Task: estimate the r²SCAN+rVV10 result for RbPdI2Br6 (P1, #1).
Answer: electric field gradient V_zz at Rb -1.87 ×10²¹ V/m², (V_xx − V_yy)/V_zz at the Rb site 0.60, Rb quadrupolar coupling magnitude 6.04 MHz and maximum rubidium nuclear quadrupole resonance (NQR) frequency 3.19 MHz

Task: estimate the r2SCAN result for Ti2CSe (P6_3/mmc, #194).
Answer: C11 321 GPa, C12 95.0 GPa, C13 94.5 GPa, C33 339 GPa and C44 141 GPa